DFT results

Nb2WMo8 [C2/m] by r2SCAN => Nb 4d orbital occupancy per atom 4.2, band center ε_4d − E_F of occupied Nb states -2.38 eV, W 5d orbital occupancy per atom 4.8, band center ε_5d − E_F of occupied W states -2.97 eV, Mo 4d orbital occupancy per atom 5.2, band center ε_4d − E_F of occupied Mo states -2.73 eV
Sr4Fe3RuO12 [P4/mmm] by r2SCAN+U => Fe 3d orbital occupancy per atom 5.6, band center ε_3d − E_F of occupied Fe states -6.27 eV, Ru 4d orbital occupancy per atom 5.5, band center ε_4d − E_F of occupied Ru states -4.78 eV, O 2p orbital occupancy per atom 5.1, band center ε_2p − E_F of occupied O states -3.00 eV
V6PtGe [Pm-3] by r2SCAN => Ge 4p orbital occupancy per atom 3.3, band center ε_4p − E_F of occupied Ge states -3.93 eV
K2SnSb2Se6 [P-3] by r2SCAN+rVV10 => K 3p orbital occupancy per atom 6.0, barycentre of the filled part of the K 3p band referenced to the valence band edge E_v -13.69 eV, Sn 5s orbital occupancy per atom 1.3, barycentre of the filled part of the Sn 5s band referenced to the valence band edge E_v -7.73 eV, Sn 5p orbital occupancy per atom 2.0, Sb 5s orbital occupancy per atom 1.8